Calculated properties

Compound, Symmetry, Case, Theory, Result
Sr2NiPdN, P4/mmm, -, r²SCAN, mean atomic volume 20 Å^3/atom
Ti2MoSi, P4/mmm, -, r²SCAN, Ti 3d electron count per atom (filled states) 2.9; Ti 3d-band center vs. E_F (occupied states) -2.02 eV; Mo 4d electron count per atom (filled states) 5.5; Mo 4d-band center vs. E_F (occupied states) -2.15 eV; Si 3p electron count per atom (filled states) 3.1; Si 3p-band center vs. E_F (occupied states) -3.62 eV
orthorhombic Sc5PdPt2, No. 55, -, r²SCAN, density of states at the Fermi level with spin-orbit coupling 0.68 per eV per atom
orthorhombic Sr2PN3, No. 64, mobile holes (h⁺), r2SCAN + spin-orbit coupling, maximum power factor per unit relaxation time (PF/τ) for Seebeck magnitudes ≥ 100 μV/K at 300 K 9.9 ×10¹⁰ W/(m K² s)